Calculations on alpha-Sn (space group Fd-3m) with PET-OMat-S (machine-learned potential) yield a unit cell volume of 294.6 Å³ and a number of atoms in the cell of 8. With SCAN+rVV10, we obtain for YFeO<sub>3</sub> (space group R-3c) a unit cell volume (hexagonal axes, Z = 6) of 336.1 Å³. With r²SCAN, we obtain for HfFeAs (space group Pnma) a unit cell volume of 186.1 Å³, a number of atoms in the cell of 12 and a volume per atom of 15.51 Å³. Calculations on AuPO4 (space group C2/c) with r²SCAN yield a unit cell volume of 340.2 Å³ and a number of atoms in the cell of 24. Calculations on HfCuZn (space group P-6m2) with r²SCAN yield a unit cell volume (Z = 1) of 47.12 Å³. With HSE06, we obtain for Sr<sub>4</sub>SeTe<sub>3</sub> (space group Cmmm) a unit cell volume of 573.1 Å³ and a number of formula units Z of 2. With r²SCAN+U, we obtain for Li7W5O16 (space group P1) a unit cell volume of 299.3 Å³ and a number of formula units Z of 1. Calculations on Zn<sub>2</sub>Si<sub>2</sub>SbAs<sub>3</sub> (space group C2) with r²SCAN yield a unit cell volume of 365.9 Å³ and a number of formula units Z of 2. With PET-OMat-S (machine-learned potential), we obtain for InGaZnO<sub>4</sub> (space group Imma) a unit cell volume (28 atoms) of 337.3 Å³. Calculations on TiNbWAg (space group Pmmm) with rev-vdW-DF2 yield a unit cell volume (Z = 1) of 67.14 Å³. Calculations on hexagonal CdTe with rSCAN yield a unit cell volume (4 atoms) of 141.3 Å³. Calculations on MgCu<sub>2</sub>HfTe<sub>4</sub> (space group I-42m) with PBEsol yield a unit cell volume of 464.9 Å³ and a number of atoms in the cell of 16. Calculations on SiC (space group P3m1) with GFN1-xTB (tight binding) (remark: doubtful: it relaxed to a cell whose proportions differ from the given one's by over 8%) yield a unit cell volume (12 atoms) of 144.9 Å³. Calculations on AuPt<sub>3</sub> (space group I4/mmm) with PET-MAD-S 1.6 (machine-learned potential) yield a unit cell volume (Z = 2) of 126.5 Å³. Calculations on Be2SnSiP4 (space group I-4) with PBEsol yield a unit cell volume of 287.4 Å³, a number of atoms in the cell of 16 and a volume per atom of 17.96 Å³. With r²SCAN, we obtain for Pd<sub>3</sub>Ni<sub>3</sub>AgAu<sub>2</sub>In<sub>6</sub> (space group R3) a unit cell volume (hexagonal axes, Z = 3) of 810.3 Å³ and a volume per atom of 18.01 Å³.